r2SCAN run on Pr₂GaAl₂Ge (space group Pmm2) finished: volume = 23 Å³ per atom
HSE06 + SOC run on ordered Ba₀.₈Ca₀.₂F₂ (space group I4/m), p-type transport (remark: The holes are so heavy that they may hop rather than move in bands, which the calculation assumes) finished: highest power factor over relaxation time (300 K) = 7.6 ×10¹⁰ W/(m K² s), highest power factor over relaxation time (600 K) = 6.6 ×10¹⁰ W/(m K² s), highest power factor over relaxation time (900 K) = 6.0 ×10¹⁰ W/(m K² s)
HSE06 run on HfZrO4 (space group Pc), Al on Zr's site next to Ga on Hf's site, an ordered alloy finished: net spin moment (charge -2) = 0 μB
r2SCAN+rVV10 run on BiCdSe₂Br (space group C2/m) finished: electron density of states mass = 0.47 m_e, effective density of conduction states at 300 K = 8e+18 per cm³, distance to the next conduction band = 0.58 eV, hole mass = 0.79 m_e, hole density of states mass = 1.4 m_e, effective density of valence states at 300 K = 4.3e+19 per cm³
HSE06 run on InHf₃N₂ (space group P6₃/mmc) finished: calculated band gap = 0.0 eV
r2SCAN+rVV10 run on ordered Cs₀.₅Rb₁.₅Se (space group Pmc2₁), at 300 K finished: median free path (heat carriers) = 4.9 nm, median speed (heat carriers) = 1.2 km/s, median lifetime (heat carriers) = 4.0 ps
PET-OMAD-S (machine-learned potential) run on Ta₃Rh (space group Pm-3n) finished: formation energy = -0.3 eV per atom
r2SCAN run on Ba2LaRhO6 (space group Fm-3m) finished: bulk over shear modulus = 2.76, longitudinal sound speed = 5.52 km/s, transverse sound speed = 2.73 km/s, mean sound speed = 3.06 km/s, Debye temperature = 364 K, minimum lattice thermal conductivity = 0.98 W/(m K)
r2SCAN run on Mo₃C₂ (space group Pnnm), (101) surface plane finished: work function = 4.0 eV
r2SCAN run on La₂NBr₂F (space group Ibam) finished: electron density of states mass = 0.73 m_e, effective density of conduction states at 300 K = 1.6e+19 per cm³, distance to the next conduction band = 0.76 eV, hole mass = 2.5 m_e, hole density of states mass = 5.9 m_e, effective density of valence states at 300 K = 3.6e+20 per cm³
r2SCAN run on Tl₂SeO₄ (thallous selenate) (space group Pnma) finished: field gradient Vzz (Se) = 1.12 ×10²¹ V/m², field gradient's asymmetry (Se) = 0.18
r2SCAN run on Au₇Ga₃Sn (space group C2/m) finished: states at the Fermi level per eV per atom of its element (Au 5d) = 0.083, states at the Fermi level per eV per atom of its element (Ga 4s) = 0.073, states at the Fermi level per eV per atom of its element (Ga 4p) = 0.34, states at the Fermi level per eV per atom of its element (Sn 5s) = 0.068, states at the Fermi level per eV per atom of its element (Sn 5p) = 0.57
r2SCAN run on W2IrAl2 (space group I4/mmm), (105) surface finished: surface energy = 2.2 J/m²
r2SCAN, against HSE06's band edges run on CdSiN₂ (space group Pna2₁), B(Si) center finished: defect's donor level, below the conduction-band bottom = 2.25 eV, dopant acceptor level above the valence-band top = 0.84 eV, defect's deepest level, from the nearer band edge = 0.84 eV
r2SCAN run on LuP₃O₉ (lutetium metaphosphate) (space group Cc) finished: elastic constant (C44) = 35.5 GPa, elastic constant (C55) = 29.9 GPa, elastic constant (C66) = 41.8 GPa, elastic constant (C15) = -17.9 GPa, elastic constant (C25) = -3.4 GPa, elastic constant (C35) = -3.4 GPa
r2SCAN+rVV10 run on a-Al₀.₇Si₀.₂₅Zr₀.₀₅Ox (remark: a learned potential made the glass) finished: mean Born charge (Al) = 2.78 e, mean Born charge (O) = -1.79 e, mean Born charge (Si) = 3.20 e, mean Born charge (Zr) = 4.33 e
r2SCAN run on Ca₃MgAg₂ (space group P4/mmm) finished: volume = 27 Å³ per atom
HSE06 run on BaMn₂AsN₂ (space group P-1) finished: calculated band gap = 0.6 eV
r2SCAN run on CrTiSi₃C₅ (space group P3m1), -1% biaxial strain in the (0001) plane finished: lowest optical phonon at the zone centre (negative if imaginary) = 82.65 cm⁻¹
r2SCAN+rVV10 run on ordered W₀.₂₅Mo₀.₇₅As₂Te₂ (space group P3m1) finished: density = 6.70 g/cm³, energy above competing phases = 17 meV/atom, cohesive energy = 3.67 eV/atom
r2SCAN run on YMn2Ge2 (space group I4/mmm) finished: highest phonon frequency = 280 cm-1, mean phonon frequency = 166 cm-1, Debye temperature of the mean phonon frequency = 319 K, widest phonon gap = 0 cm-1, zero point energy = 30.9 meV/atom, isochoric specific heat at 298 K = 0.341 J/(g K)
r2SCAN+rVV10 shifted to the HSE06 gap run on Ca₂GeI₆ (space group P-31m) finished: onset of direct absorption at 1 per μm = 3.75 eV, calculated onset above band gap = 0.00 eV, onset of direct absorption at 10 per μm = 3.83 eV, direct absorption at 589 nm = 0.00 per μm, efficiency of an ideal solar cell 0.5 μm thick by direct absorption = 0.4 %
PBEsol run on Cs₂Bi₂O₅ (space group P1) finished: formation energy = -1.3 eV per atom
r2SCAN run on La₂NiN₃ (space group Immm) finished: formation energy = -1.0 eV per atom
WC run on Mn3Sn2Se2 (space group R-3m), no spin (remark: doubtful: it includes the strain energy of another functional's geometry) finished: energy relative to the ferromagnetic start = 491.6 meV per Mn atom
r2SCAN+rVV10 run on RbCaPuBr₆ (space group P-31c) finished: energy above hull = 35 meV/atom, cohesive energy = 3.80 eV/atom, density = 4.11 g/cm³, formation energy with spin-orbit coupling = -2.048 eV/atom
r2SCAN run on YNiIrGe₂ (space group I-4m2) finished: field gradient Vzz (Y) = -2.32 ×10²¹ V/m², field gradient's asymmetry (Y) = 0.00, field gradient Vzz (Ni) = -2.33 ×10²¹ V/m², field gradient's asymmetry (Ni) = 0.00, quadrupole coupling size (Ni) = 9.13 MHz, highest NQR line (Ni) = 4.56 MHz
r2SCAN run on V₂O₃(SO₄)₂ (space group P2₁/c) finished: elastic constant (C11) = 81.4 GPa, elastic constant (C12) = 35.0 GPa, elastic constant (C13) = 32.6 GPa, elastic constant (C22) = 60.9 GPa, elastic constant (C23) = 38.8 GPa, elastic constant (C33) = 65.1 GPa
r2SCAN+rVV10 shifted to the HSE06 gap run on Tl₄La₃CeSe₈ (space group R-3m) finished: refractive index at long wavelengths = 2.50, electronic permittivity = 6.25, refractive index at 589 nm = 2.64, birefringence at long wavelengths = 0.006, birefringence at 589 nm = 0.003, onset of direct absorption at 1 per μm = 3.74 eV
r2SCAN + SOC run on Tl2GeOS2 (space group P-1) finished: valence spin splitting = 0.00 meV, valence spin splitting coefficient α = 0.00 eV Å, conduction spin splitting = 0.00 meV, conduction spin splitting coefficient α = 0.00 eV Å
r2SCAN+rVV10 run on C18H10F2N2O (space group P-1) finished: mean Bader charge (C) = 0.23 e, mean Bader charge (H) = 0.08 e, mean Bader charge (O) = -1.14 e, mean Bader charge (N) = -1.26 e, mean Bader charge (F) = -0.69 e
r2SCAN+rVV10 run on C13H14O3S2 (space group P21) finished: elastic constant (C46) = 0.3 GPa